First-principles data

Al3Ga4Zn2 in No. 156 | r²SCAN | CIELAB lightness 98 | CIE a* 0.00 | CIELAB b* (+ yellow, − blue) 0.00 | chroma (C*_ab) 0.00
O1-cobalt dioxide in No. 164 | r2SCAN+U | highest magnetic moment on any atom 1.04 μ_B | μ_0M_s 0.00 T | FM stabilisation energy against the most favourable competing order -18 meV per magnetic atom
Re4V3N6 in No. 187 | PBEsol | volumetric mass density 12.92 g/cc | energy above the convex hull of competing phases 23 meV/atom | D(E_F) 0.27 per eV per atom
Ti2Bi2Sr2OF2 in No. 139, Cu as a dilute alloying solute | r²SCAN (remark: it replaces O; with a chemical potential of -5.67 eV for the replaced atom) | solution energy relative to the elemental solute 0.08 eV
garnet-type In2Sr3Ge3O12 | r2SCAN shifted to the HSE06 gap | n(0) 1.82 | ion-clamped dielectric constant 3.31 | index of refraction at 589 nm 1.85 | V-number 42 | threshold energy for direct absorption of 1 per micrometer 4.57 eV | calculated energy difference ΔE (absorption onset minus band gap) 0.12 eV; vs experimental value: refractive index 1.859 (at 589 nm)
AgCs5I4 in No. 139 | PBEsol+D3(BJ) | electron band mass 0.46 m₀
scandium monosilicide in No. 71 | r²SCAN | calculated band gap 0.00 eV; vs experimental value: ScSi (Cmcm): band gap 0 eV (metallic, no gap)
ZnCdMg2O4 in No. 99 | PBEsol | elastic-constant Debye temperature T_D 526.8 K
Bi2SnSr2 in No. 36 | r2SCAN+rVV10 (remark: without spin-orbit coupling) | calculated band gap 0.13 eV
Mn5Co3O16 in No. 8 | r2SCAN+U | T_CW -43 K
V2KIO8 in No. 12 | HSE06 | calculated minimum vertical gap between the valence and conduction bands 2.96 eV | calculated electronic band gap E_g with SOC included 2.42 eV | calculated minimum direct band gap with spin-orbit coupling 2.86 eV
LaCuOS in P4/nmm, electrons | HSE06 with spin–orbit coupling | maximum power factor per unit relaxation time (PF/τ) at 300 K 5.5 ×10¹⁰ W/(m K² s) | maximum power factor per unit relaxation time (PF/τ) at 600 K 20 ×10¹⁰ W/(m K² s) | maximum power factor per unit relaxation time (PF/τ) at 900 K 44 ×10¹⁰ W/(m K² s)